Calculated properties

compound	symmetry	system	method	remark	result
Na2PtO2	Immm	-	r2SCAN meta-GGA	-	mass per unit volume 6.71 g/cm3; decomposition energy ΔE<sub>d</sub> (compound minus competing phases) -30 meV per atom; E<sub>coh</sub> 3.95 eV atom⁻¹
intermetallic ZrZnIn<sub>2</sub>	P4/mmm, tetragonal	-	r2SCAN meta-GGA	-	mass per unit volume 8.019 g/cm3; avg. NN distance r<sub>NN</sub> 3.043 angstrom; unit-cell edge length a 4.320 angstrom; lattice parameter c 4.286 angstrom; average In-site bond length (12 nearest neighbors) 3.047 angstrom
MgPtPdGe (magnesium platinum palladium germanide)	F-43m, cubic	neutral Pt monovacancy, 32-atom supercell, elemental reference states	LAK	doubtful: it includes the strain energy of another functional's geometry	defect formation energy 0.87 eV
Ag<sub>2</sub>Sc<sub>2</sub>PaS<sub>6</sub> (silver scandium protactinium sulfide)	C2/m, monoclinic	-	r2SCAN meta-GGA	-	electron density-of-states effective mass 5.4 mₑ; effective density of states at the conduction band edge at room temperature 3.2e+20 cm⁻³; energy difference from the first conduction band to the next with the same spin 0.00 eV; effective hole mass 9.6 mₑ; density of states effective mass of holes 6.9 mₑ; effective valence band density of states (300 K) 4.6e+20 cm⁻³
film of cubic Cu (110) on cubic La<sub>2</sub>Zr<sub>2</sub>O<sub>7</sub> (110)	-	-	r²SCAN+rVV10	this method failed a lab check: work of separation	work of separation per unit area 0.92 J m-2
MgFe<sub>2</sub>NiC (magnesium iron nickel carbide)	P4/mmm, tetragonal	-	HSE06 hybrid DFT	-	theoretical VBM–CBM gap 0.00 eV
TiNbGe (titanium niobium germanide)	P-62m, hexagonal	(10-10) slab, 5.9 Å thick layer	DFT (PBEsol)	-	workfunction 4.06 eV
intermetallic Y<sub>2</sub>FeNi<sub>9</sub>	Cmmm, orthorhombic	-	r2SCAN meta-GGA	-	volume 13.4 A^3/atom
KPH<sub>4</sub>	Cmcm, orthorhombic	-	r2SCAN meta-GGA	-	electron effective mass m<sub>e</sub>* along the a direction 0.67 mₑ; c-axis electron effective mass 0.70 mₑ; electron effective mass along b 0.91 mₑ
RbLuCuSe3	Cmcm	-	r²SCAN+rVV10	-	free-carrier plasma frequency 1.93 eV; √⟨v_F²⟩ 2.29 ×10⁵ m/s; product of electrical resistivity ρ and carrier mean free path λ 33.9 ×10⁻¹⁶ Ω m²; min. plasma freq. 0.97 eV; maximum plasma energy ħω_p 2.50 eV; ρλ along the most favorable axis 20.4 ×10⁻¹⁶ Ω m²
KBe<sub>4</sub>P<sub>3</sub> (potassium beryllium phosphide)	P4/mmm, tetragonal	-	r2SCAN meta-GGA	-	nearest-neighbour Be–P distance 2.15 angstrom; nearest-neighbour K–P distance 3.38 angstrom
intermetallic Mg<sub>5</sub>Sn<sub>3</sub>	Cmmm, orthorhombic	-	r2SCAN meta-GGA	-	CIE L* 86; a* value 1; CIELAB b* (+ yellow, − blue) -3; chroma in the CIE L*a*b* colour space 3